Q: What does HSE06 hybrid DFT give for CrMo<sub>2</sub>C<sub>2</sub> (R-3m, rhombohedral) (in the unit cell of VMo<sub>2</sub>C<sub>2</sub>)?
A: The magnetic moment is 0.37 μB per atom.

Q: What does r2SCAN meta-GGA give for Cs3WH8 (I-42m)?
A: The magnetic moment is 0.00 μB per atom.